DFT results

Ca4Au2Bi5 intermetallic (P2/m) by r2SCAN+rVV10 -> interband ε2 (3 eV) 8.1, interband ε2 (5 eV) 6.5
HfSiO4 (hafnium silicate) (I41/amd), B_Si–N_O center by DFT-HSE06 -> binding energy (positive if they attract) (Fermi level at mid-gap) -0.60 eV, binding energy (positive if they attract) (Fermi level at the conduction band's bottom) -0.60 eV, binding energy (positive if they attract) (between neutral defects) 1.65 eV
Sb2S0.75Se2.25 (Pnma), random solid solution by DFT-HSE06 -> calculated band gap with spin-orbit coupling 1.50 eV, calculated least direct gap 1.69 eV, calculated gap bowing 0.15 eV
CaMnIrSi2 (I-4m2) by DFT-r2SCAN -> colour CIELAB (L*) 76, colour CIELAB (a*) 0.00, colour CIELAB (b*) 9, colour CIELAB (C*) 9
Mg2Ga intermetallic (R32), neutral point defect V_Mg (next to 6 Ga and 6 Mg), 24-atom simulation cell, Ga-rich chemical potentials by PET-OMAD-S (machine-learned potential) -> formation energy 0.0 eV
LaPd3Ge2 (lanthanum palladium germanide) (P63/mmc) by DFT-r2SCAN -> resistivity times mean free path along worst axis 24.9 ×10⁻¹⁶ Ω m²
TlRa2LaCu2O7 (Pmm2) by r2SCAN+U -> volume 16 Å³ per atom
Ca2RhZn3 intermetallic (R-3m) by DFT-r2SCAN -> resistivity from phonons at 300 K (in the basal plane) 22.80 μΩ cm, resistivity from phonons at 300 K (along c) 39.87 μΩ cm, electron-phonon coupling constant λ 0.475, electrons' mean free path at 300 K 5.397 nm
Cs6YS4 (P63mc) by r2SCAN+rVV10 -> volume 41 Å³ per atom
Pd(111) on a Sc2Si2O7(110) (thortveitite type) substrate by r2SCAN+rVV10 -> spacing 2.03 Å
Ti4Rh7Ge6 (titanium rhodium germanide) (Im-3m) by DFT-r2SCAN -> colour CIELAB (L*) 78, colour CIELAB (a*) 1, colour CIELAB (b*) 0.00, colour CIELAB (C*) 1
Ba3Mo2O9 (barium molybdenum oxide) (R-3c) by DFT-r2SCAN -> mean phonon frequency (Ba) 91 cm-1, mean phonon frequency (Mo) 261 cm-1, mean phonon frequency (O) 408 cm-1
LaNiCuAl intermetallic (R3m) by DFT-r2SCAN -> calculated band gap 0.0 eV
ZnH4C4O4 (zinc succinate) (C2) by DFT-r2SCAN -> electrons per atom (filled shells, O 2p) 4.8, band centre from the valence band top (filled shells, O 2p) -2.90 eV
Ag2MgScF7 (silver magnesium scandium fluoride) (Imm2) by DFT-r2SCAN -> density 4.59 g/cm³
C11H18CdO10 (1 0 1) surface (P-1), terminated by H (out of CdC11H5O5) over a half-occupied layer of H, O, 2 H, 2 H, a half-occupied layer of H, 2 O, CdC11H4O5 (out of CdC11H5O5) and 3 H, from the bulk band edges by r2SCAN+rVV10 -> surface electron affinity 1.4 eV
CsCrNpS4 (cesium chromium neptunium sulfide) (P-1) by r2SCAN+rVV10 -> electron density of states mass 1.3 m_e, effective density of conduction states at 300 K 3.7e+19 per cm³, distance to the next conduction band of its spin 0.17 eV, distance to the conduction bottom of the other spin 0.95 eV, hole mass 3.2 m_e, hole density of states mass 3.9 m_e
SeOF2 (seleninyl fluoride) (Pca21) by PET-OMAD-S+D3(BJ) (machine-learned potential) -> lowest optical phonon at the zone centre (negative if imaginary) 42.35 cm⁻¹
Cs2S3 (dicesium trisulfide) (Cmc21), hole-type charge carriers by HSE06+SOC (remark: The holes are so heavy that they may hop rather than move in bands, which the calculation assumes) -> Seebeck coefficient at 300 K (doping 1e+18 per cm³) 704 μV/K, Seebeck coefficient at 300 K (doping 1e+19 per cm³) 506 μV/K, Seebeck coefficient at 300 K (doping 1e+20 per cm³) 310 μV/K, Seebeck coefficient at 300 K (doping 1e+21 per cm³) 127 μV/K
fcc Ac(111)/orthorhombic BeSiN2(010) stack by r2SCAN+rVV10 -> shortest distance across 2.44 Å, interface dipole -1.28 eV
CaAlSiH (P3m1) by DFT-r2SCAN -> electron density of states mass 1.5 m_e, effective density of conduction states at 300 K 4.4e+19 per cm³, distance to the next conduction band 1.32 eV, hole mass 0.44 m_e, hole density of states mass 0.42 m_e, effective density of valence states at 300 K 6.9e+18 per cm³
Pd5AgAu4 intermetallic (P4/mmm) by DFT-r2SCAN -> resistivity times mean free path along worst axis 15.3 ×10⁻¹⁶ Ω m²
MnI2Br5 (I4) by r2SCAN+rVV10 -> nearest neighbours (Mn–Br) 2.40 Å, nearest neighbours (I–Br) 2.69 Å
Ca5Ir2Zn5 intermetallic (C2/m) by DFT-r2SCAN -> states at the Fermi level 0.46 per eV per atom